Cs2SnI6 (space group Fm-3m) by PET-OMat-S (machine-learned potential) -> cell volume (36 atoms) 1752 Å³, volume per atom 48.67 Å³
PtB (space group I41/amd) by DFT-PBEsol -> conventional cell volume 170.9 Å³, number of atoms in the cell 16
TaGe (space group P63/mmc) by SCAN -> unit-cell volume (Z = 2) 85.06 Å³
Sn3Ge2Si (space group I-4m2) by DFT-HSE06 -> volume of the unit cell 338.2 Å³, number of atoms in the cell 12
CsTl3Cd6Te8 (space group P-3m1) by r2SCAN+rVV10 -> volume of the unit cell (18 atoms) 625.9 Å³, volume per atom 34.77 Å³
Ta8N (space group P42/mnm) by PET-OMat-S (machine-learned potential) -> volume of the conventional unit cell 303.1 Å³, number of formula units Z 2
SnSi5Ge6 (space group Cm) by MACE-MPA-0 (machine-learned potential) -> cell volume 546.3 Å³, number of atoms in the cell 24
V10Cr (space group C2/m) by DFT-r2SCAN -> unit-cell volume 287.2 Å³, number of atoms in the cell 22
IrCoGeSi (space group P21) by DFT-r2SCAN -> unit-cell volume (Z = 2) 103.1 Å³
Co3Au (space group Pm-3m) by DFT (LDA) -> conventional cell volume 47.41 Å³, number of atoms in the cell 4
TbIrSe3 (space group Pnma) by r2SCAN+rVV10 -> volume of the unit cell (20 atoms) 416.2 Å³
AcOF (space group F-43m) by DFT-r2SCAN -> cell volume V (12 atoms) 211.1 Å³